## melt-quenched amorphous Fe₀.₅₄Co₀.₃₄Ta₀.₁₂
r2SCAN meta-GGA results
remark: a learned potential made the glass
vibrational entropy (300 K): 3.70 k_B per atom
zero-point vibrational energy: 35.3 meV atom⁻¹